crystal & symmetry & theory & states at the Fermi level per eV per atom of its element (Mn 3d) & states at the Fermi level per eV per atom of its element (Fe 3d) & states at the Fermi level per eV per atom of its element (Ga 4s) & states at the Fermi level per eV per atom of its element (Ga 4p) \\
\hline
Ga$_{2}$Fe$_{3}$Mn$_{4}$ & P$\bar{1}$ & r²SCAN & 0.42 & 0.57 & 0.035 & 0.29 \\